First-principles data

With r2SCAN+rVV10, we obtain for Hg2As3Br (C2/c) an energy above hull (E<sub>hull</sub>) of 0.0 meV atom⁻¹, an atomisation energy per atom of 2.23 eV/atom, a ρ of 7.68 g/cm³ and an E<sub>form</sub> (SOC) of -0.214 eV/atom.

Calculations on YGa<sub>3</sub>Br<sub>6</sub> (P2<sub>1</sub>/c) with r2SCAN+rVV10 yield an energy above hull (E<sub>hull</sub>) of 90 meV atom⁻¹, an atomisation energy per atom of 3.37 eV/atom and a ρ of 4.19 g/cm³.

Calculations on magnesium arsenate (Mg<sub>3</sub>(AsO<sub>4</sub>)<sub>2</sub>) (I-4) with r2SCAN yield an energy above hull (E<sub>hull</sub>) of 0.0 meV atom⁻¹, an atomisation energy per atom of 4.82 eV/atom and a ρ of 4.01 g/cm³.

With r2SCAN, we obtain for LiCoPtS<sub>4</sub> (Imma) an energy above hull (E<sub>hull</sub>) of 0.0 meV atom⁻¹, an atomisation energy per atom of 4.12 eV/atom, a ρ of 5.38 g/cm³ and an E<sub>form</sub> (SOC) of -0.725 eV/atom.